Crystal & Symmetry & Functional & Result \\
\hline
CoZnSb & F-43m & PBEsol+DMFT & electronic heat capacity coefficient γ 6.990 mJ/(mol K²) \\
NbZrCN & P4/mmm, No. 123 & PET-OMAD-S (machine-learned potential) & entropy at 298.15 K 75.56 J/(mol K) \\